First-principles data

## Co<sub>4</sub>Ru<sub>5</sub> [I4/mmm, No. 139], uniaxial strain ∥ [110]: +1%
LDA results
calculated E<sub>g</sub>: 0.00 eV

## Sc4Zn3Ge [R-3m]
r2SCAN results
calculated E<sub>g</sub>: 0.00 eV

## BaLaAlO<sub>4</sub> [P2<sub>1</sub>2<sub>1</sub>2<sub>1</sub>, No. 19]
HSE06 results
calculated E<sub>g</sub>: 6.07 eV

## Ca<sub>2</sub>HoTaO<sub>6</sub> [P2<sub>1</sub>/c, No. 14]
HSE06 results
remark: 4f levels left out
calculated E<sub>g</sub>: 5.72 eV

## Zr4Ru5Ga [P4/mmm]
r2SCAN results
calculated E<sub>g</sub>: 0.00 eV

## Ba<sub>4</sub>CaZr<sub>5</sub>O<sub>15</sub> [Cmmm, No. 65]
HSE06 results
calculated E<sub>g</sub>: 4.69 eV

## NiAu<sub>5</sub>In<sub>4</sub> [C2/m, No. 12], (110) slab, 11.8 Å thick layer
HISS results
calculated E<sub>g</sub>: 0.00 eV

## C<sub>11</sub>H<sub>14</sub>N<sub>2</sub>OS [P-1, No. 2]
HSE06 results
calculated E<sub>g</sub>: 4.18 eV

## In<sub>2</sub>AlSb<sub>3</sub> [Imm2, No. 44]
HSE06 results
calculated E<sub>g</sub>: 0.91 eV

## RuPdNi<sub>2</sub> [P4/mmm, No. 123]
WC results
calculated E<sub>g</sub>: 0.00 eV

## IrTeSe [P3m1, No. 156]
r2SCAN+rVV10 results
calculated E<sub>g</sub>: 0.00 eV

## Rb<sub>2</sub>AuSb [Cmcm, No. 63]
HSE06 results
calculated E<sub>g</sub>: 1.67 eV

## vacancy-ordered double perovskite cesium hexabromostannate(IV) [Fm-3m, No. 225], at the r2SCAN+rVV10 geometry
QSGW results
calculated E<sub>g</sub>: 4.34 eV